crystal	symmetry	functional	remark	result
hexagonal ZrClI3	P63mc	r2SCAN+D3(BJ)	doubtful: two programs disagree under rev-vdW-DF2	unit cell volume (Z = 2) 445.9 Å³; volume per atom 44.59 Å³
monoclinic AuPO4	C2/c	r2SCAN+rVV10	-	unit cell volume 323.5 Å³; number of atoms in the cell 24
tetragonal ZrCl4	I-42m	r2SCAN+D3(BJ)	-	unit cell volume (Z = 2) 313.8 Å³
monoclinic Mg3Sb2	C2/m	PET-OMAD-S (machine-learned potential)	-	unit cell volume 257.0 Å³; number of formula units Z 2
tetragonal CdInGaTe4	I-4	r2SCAN+rVV10	-	unit cell volume (Z = 2) 466.6 Å³
trigonal Al2GeS4	P-3m1	r2SCAN+rVV10	-	unit cell volume (Z = 1) 148.4 Å³
RbFe2OF5	I41md	r2SCAN+U	-	unit cell volume (36 atoms) 546.5 Å³
rhombohedral ScZr3Co8	R3m	PBEsol	-	unit cell volume (hexagonal axes, 36 atoms) 468.9 Å³
orthorhombic Sc2TeS2	Immm	r2SCAN+rVV10	-	unit cell volume (10 atoms) 248.2 Å³; volume per atom 24.82 Å³
lonsdaleite Ge	-	vdW-DF3-opt2	-	unit cell volume (4 atoms) 92.69 Å³
EuIrGe	I41md	r²SCAN	-	unit cell volume (12 atoms) 262.8 Å³
NaCuSc2Te4	P4/mmm	AM05	-	unit cell volume 200.8 Å³; number of formula units Z 1
orthorhombic Mn2Co5Sb	Amm2	r²SCAN	-	unit cell volume 202.1 Å³; number of atoms in the cell 16
cubic Zn4Se3S	P-43m	PBE+D3(BJ)+U	-	unit cell volume 171.1 Å³; number of formula units Z 1
monoclinic CuAu2O4	P21/c	r2SCAN+U	-	unit cell volume 173.6 Å³; number of formula units Z 2; volume per atom 12.40 Å³
tetragonal PbBeF4	I-4	r2SCAN+rVV10	-	unit cell volume 140.3 Å³; number of atoms in the cell 12; volume per atom 11.69 Å³
tetragonal LaAg4Al8	I4/mmm	r²SCAN	-	unit cell volume (Z = 2) 464.1 Å³; volume per atom 17.85 Å³
ZrTiSi4	Pmma	PBEsol	-	unit cell volume (12 atoms) 181.4 Å³; volume per atom 15.12 Å³
orthorhombic C10H6Br2O	P212121	r2SCAN+rVV10	-	unit cell volume 900.6 Å³; number of formula units Z 4; volume per atom 11.85 Å³
WNi2	I4/mmm	r2SCAN+rVV10	-	unit cell volume 72.40 Å³; number of formula units Z 2
tetragonal Ti5Rh4Pb2	I4/mmm	r2SCAN+rVV10	-	unit cell volume (Z = 2) 390.5 Å³
rhombohedral Cs3PS3	R3m	LDA	-	unit cell volume (hexagonal axes) 638.4 Å³; number of formula units Z 3; volume per atom 30.40 Å³
hexagonal Mg2InB2	P-6m2	r²SCAN	-	unit cell volume (Z = 1) 72.20 Å³
trigonal K3Na2ZnF9	P-3m1	r²SCAN	-	unit cell volume 218.4 Å³; number of atoms in the cell 15